Crystal & Space group & Method & Result \\
\hline
Sr$_{2}$Mg$_{2}$HfScPt$_{4}$ & C222 & mBEEF & volume of the unit cell (Z = 2) 445.5 Å³ \\
magnesium mercury zinc selenide Mg$_{2}$HgZn$_{2}$Se$_{5}$ & R3m & SevenNet-l3i5 (machine-learned potential) & volume of the unit cell (hexagonal axes) 792.2 Å³; number of formula units Z 3 \\
tantalum niobium nitride TaNb$_{2}$N$_{3}$ & Cm & BEEF-vdW & volume of the unit cell (Z = 2) 131.8 Å³ \\
zirconium niobium gallium carbide ZrNbGaC & P6$_{3}$mc & HSEsol+SOC & volume of the unit cell 121.0 Å³; number of formula units Z 2 \\
lanthanum gallium oxide LaGaO & P4/nmm & PBEsol & volume of the unit cell 127.9 Å³; number of formula units Z 2 \\
Ca2AuN & R-3m & PET-OMat-S (machine-learned potential) & volume of the unit cell (hexagonal axes) 248.8 Å³; number of atoms in the cell 12 \\
SrMg$_{2}$ZnGa intermetallic & I4mm & LDA & volume of the unit cell 225.3 Å³; number of formula units Z 2 \\
Ca$_{4}$Gd$_{3}$At$_{17}$ & P1 & r2SCAN & volume of the unit cell 1208 Å³; number of formula units Z 1 \\